Calculated properties

We ran OFR2 on NiRhP (F-43m, #216) and found that its unit cell volume (12 atoms) is 153.6 Å³.
We ran PBEsol on RhInTe2 (R-3m, #166) and found that its unit-cell volume (hexagonal axes, Z = 3) is 345.1 Å³ and its volume per atom is 28.76 Å³.
When TiPtSi (Pnma) is calculated with LDA, the volume of the unit cell is 170.7 Å³ and the number of formula units Z is 4.
When Mg2BaP2O8 (R-3, #148) is calculated with r²SCAN+D3(BJ)-ATM, the cell volume (hexagonal axes, Z = 3) is 464.8 Å³ and the volume per atom is 11.92 Å³.
When Ta3NbSi2 (Fmm2, #42) is calculated with HSE06, the volume of the conventional unit cell is 384.9 Å³, the number of atoms in the cell is 24 and the volume per atom is 16.04 Å³.
When Sn2Zn2SbAs3 (C2, #5) is calculated with r²SCAN+rVV10, the volume of the conventional unit cell (16 atoms) is 422.4 Å³.
When InAgTe2 (P-4m2, #115) is calculated with AM05, the volume of the unit cell is 133.6 Å³, the number of formula units Z is 1 and the volume per atom is 33.40 Å³.
When NaCl-type MoN is calculated with PET-MAD-S 1.6 (machine-learned potential), the cell volume V is 81.19 Å³ and the number of formula units Z is 4.
We ran rVV10 on C50H56F4N4S2 (P-1) and found that its unit cell volume is 1053 Å³ and its number of formula units Z is 1.
When Ge3TeSe2 (P3m1) is calculated with r²SCAN+rVV10, the conventional cell volume (6 atoms) is 145.4 Å³ and the volume per atom is 24.24 Å³.
When Rh (Fm-3m, #225) is calculated with PBE, the unit cell volume is 56.25 Å³, the number of atoms in the cell is 4 and the volume per atom is 14.06 Å³.
We ran r2SCAN on HgPtSi (F-43m, #216) and found that its unit-cell volume (Z = 4) is 234.2 Å³.
We ran r2SCAN on Ti6BAs2 (P-62m, #189) and found that its conventional cell volume is 133.0 Å³, its number of formula units Z is 1 and its volume per atom is 14.78 Å³.
When GaNaF4 (R-3m, #166) is calculated with PBEsol, the unit cell volume (hexagonal axes) is 200.8 Å³ and the number of atoms in the cell is 18.
We ran r2SCAN on TcTlCl4 (C2/m, #12) and found that its unit-cell volume is 603.1 Å³ and its number of formula units Z is 4.
When Au5Si (Amm2, #38) is calculated with PBEsol, the cell volume V (Z = 2) is 200.5 Å³.